According to r2SCAN meta-GGA, Y3Sc7Ir4 (C2/m) has a density of states at the Fermi level with spin-orbit coupling of 1.05 per eV per atom and a cohesive energy with SOC of 5.35 eV per atom.

According to r2SCAN meta-GGA, Zr2Pt2Au (P4/mbm, No. 127) has a density of states at the Fermi level with spin-orbit coupling of 0.58 per eV per atom.